DFT results

Crystal; Space group; Method; Mean electron mass [m_e]
Cl5Fr2Na3; C2/m, monoclinic; HISS; 0.38